Crystal	Space group	Functional	Remark	Result
monoclinic ZnTi5N6	C2/m, no. 12	DFT-r2SCAN	metallic, and in good metals electrons carry most of the heat	bulk over shear modulus 1.57; longitudinal sound speed 9.58 km/s; transverse sound speed 5.63 km/s; mean sound speed 6.24 km/s; Debye temperature 875 K; minimum lattice thermal conductivity 2.6 W/(m K)
Ga3P4	Cm	r²SCAN+rVV10	-	volume 20 Å³ per atom